First-principles data

We ran DFT-r2SCAN on manganese tin selenide (Mn$_3$Sn$_2$Se$_2$) (space group R$\bar{3}$m) and found that its atomic volume is 20.6 Å^3/atom.
When La$_5$GeS$_4$ (space group I4/m) is calculated with r2SCAN+rVV10, the CIELAB lightness L* is 57, the redness (a*) is 4, the color parameter b* is 1 and the CIELAB chroma C* is 5.